## tetragonal Ce1 Ir2 Sn2 (#129)
DFT (r2SCAN) results
magnetic moment per atom: 0.00 μ_B/atom

## orthorhombic Al1 Ca1 Mg1 (#74)
DFT (r2SCAN) results
ρ: 2.08 g cm⁻³
energy above the convex hull of competing phases: 35 meV atom⁻¹
atomisation energy per atom: 2.67 eV atom⁻¹
N(EF): 0.55 per eV per atom

## rhombohedral ordered In0.5Al0.5Sb (#160), Ge incorporated on the Al sublattice, 1-in-7 replacement
DFT (LDA) results
ΔE_sub: 1.12 eV

## hexagonal B2 Ir3 Sc1 (#191)
DFT (r2SCAN) results
ρ: 13.85 g cm⁻³
atomisation energy per atom: 6.98 eV atom⁻¹
N(EF): 0.15 per eV per atom

## KCo2As2 (I4/mmm)
DFT (r2SCAN) results
electrical resistivity of a square nanowire 8 nm wide at 300 K (r2SCAN): 30.8 μΩ cm

## tetragonal Ba1 Cu1 La1 O4 (#107)
DFT (r2SCAN) results
ρ: 6.83 g cm⁻³
atomisation energy per atom: 5.46 eV atom⁻¹

## trigonal Ag1 Al1 (#156), lattice parameters set to AgIn values
DFT (PBEsol) results
remark: doubtful
average DOS within approximately ±0.2 eV of the Fermi level: 0.381 states/eV per atom
Fermi velocity averaged over the Fermi surface: 8.170 10⁵ m/s

## orthorhombic F7 Na1 Ni1 Ti1 (#74)
DFT (r2SCAN) results
formation energy: -3.13 eV atom⁻¹